When O_i in antimony sulfate (P21/c, No. 14) (defect formation energy minimized over growth conditions) is calculated with r2SCAN with HSE06 band edges, the formation energy with the Fermi level at midgap is 0.67 eV. When H_i in krieselite (Al2GeO4F2) (defect formation energy minimized over growth conditions) is calculated with r2SCAN with HSE06 band edges, the formation energy with the Fermi level at midgap is 1.05 eV. When Va_Sb in hexagonal GST (defect formation energy minimized over growth conditions) is calculated with r2SCAN+rVV10 with HSE06 band edges, the formation energy with the Fermi level at midgap is -0.79 eV. We ran r2SCAN with HSE06 band edges on Va_Al in aluminum vanadate (P-1, No. 2) (most favourable growth environment for this defect, position 2i, (x, y, z) = (0.46, 0.38, 0.71)) (remark: further charges may be stable) and found that its formation energy with the Fermi level at midgap is 4.27 eV. We ran r2SCAN+rVV10 with HSE06 band edges on N_Se in Cd2ZnSe3 (Imm2, No. 44) (2b position, fractional coordinates 0, 0.5, 0.72, optimal growth conditions for forming the defect) (remark: further charges may be stable) and found that its formation energy with the Fermi level at midgap is 2.51 eV. We ran r2SCAN+rVV10 with HSE06 band edges on Ag_Ga in AgGaSiSe4 (I-4, No. 82) (defect formation energy minimized over growth conditions) (remark: further charges may be stable) and found that its formation energy with the Fermi level at midgap is 0.37 eV. We ran r2SCAN with HSE06 band edges on Si_B in Sr3SbBO3 (P63/mmc, No. 194) (defect formation energy minimized over growth conditions) and found that its formation energy with the Fermi level at midgap is 1.42 eV. We ran r2SCAN with HSE06 band edges on Va_Cd in Ag2CdSiSe2S2 (C2, No. 5) (defect formation energy minimized over growth conditions) and found that its formation energy with the Fermi level at midgap is 0.81 eV.